DFT results

[PBEsol] TiMo2W3PtAl (P1): unit cell volume = 122.0 Å³, number of atoms in the cell = 8, volume per atom = 15.26 Å³
[r²SCAN] trigonal Li7Pt2As3 (P-3m1, #164): volume of the conventional unit cell (12 atoms) = 172.9 Å³, volume per atom = 14.41 Å³
[PBEsol] tetragonal TaWRu3Co3 (P4mm, #99): cell volume (8 atoms) = 102.4 Å³
[rev-vdW-DF2] Mg(OH)2·H2O (C2): cell volume V (Z = 2) = 130.6 Å³
[LDA+U] rhombohedral KMgZnBO3Br2 (R3, #146): unit cell volume (hexagonal axes, Z = 3) = 569.5 Å³
[PBEsol] rhombohedral InAl3Sb2As2 (R3m, #160): unit cell volume (hexagonal axes) = 652.7 Å³, number of formula units Z = 3, volume per atom = 27.20 Å³
[r²SCAN+rVV10] cubic CdSc3N (Pm-3m, #221): volume of the unit cell (Z = 1) = 88.21 Å³
[r²SCAN] LiCrH2 (C2/m): conventional cell volume = 137.4 Å³, number of formula units Z = 4, volume per atom = 8.590 Å³
[PET-MAD-S 1.6 (machine-learned potential)] monoclinic iridium ditelluride (IrTe2) (C2/m, #12): cell volume (18 atoms) = 439.2 Å³
[HSE06] Bi4SbSi5O18 (Pm): cell volume V (28 atoms) = 411.9 Å³
[LDA] orthorhombic PbSiO4 (Cmmm, #65): cell volume V (Z = 2) = 127.0 Å³, volume per atom = 10.58 Å³
[rev-vdW-DF2] Ti5SSe8Te (P3m1): conventional cell volume = 325.1 Å³, number of atoms in the cell = 15
[r²SCAN+rVV10] cubic dipotassium molybdate (K2MoO4) (Fd-3m, #227): unit-cell volume = 957.0 Å³, number of atoms in the cell = 56, volume per atom = 17.09 Å³
[PET-OMAD-S (machine-learned potential)] tetragonal BaSr2Zn (P4mm, #99): unit cell volume = 165.3 Å³, number of atoms in the cell = 4, volume per atom = 41.32 Å³
[r²SCAN+D3(BJ)] trigonal In2Bi2Se5 (P-3m1, #164): conventional cell volume (Z = 1) = 243.4 Å³
[rev-vdW-DF2] In4B2As3Sb3 (P3m1): unit cell volume = 331.1 Å³, number of formula units Z = 1, volume per atom = 27.59 Å³
[r²SCAN] triclinic K2U3O8(IO3)4 (P-1, #2): unit cell volume (29 atoms) = 485.8 Å³
[PET-OMAD-S (machine-learned potential)] CuInS2 (R-3m): unit cell volume (hexagonal axes) = 269.0 Å³, number of formula units Z = 3
[rev-vdW-DF2] rhombohedral SrSiH6 (R-3m, #166): volume of the conventional unit cell (hexagonal axes) = 232.1 Å³, number of atoms in the cell = 24, volume per atom = 9.670 Å³
[MACE-MPA-0+D3(BJ) (machine-learned potential)] orthorhombic In2GaP3 (Imm2, #44): conventional cell volume (Z = 2) = 288.2 Å³, volume per atom = 24.02 Å³
[r²SCAN+rVV10] Cs2HgCdCl6 (Fm-3m): unit cell volume (40 atoms) = 1158 Å³, volume per atom = 28.96 Å³
[PBEsol] orthorhombic Ti3Mn (Immm, #71): conventional cell volume (Z = 2) = 117.5 Å³, volume per atom = 14.68 Å³
[vdW-DF-C09] trigonal Pb5ZnSe2Te4 (P3m1, #156): unit cell volume = 460.6 Å³, number of formula units Z = 1
[HISS+SOC] orthorhombic Zn3Al5 (Cmmm, #65): unit-cell volume (Z = 2) = 253.8 Å³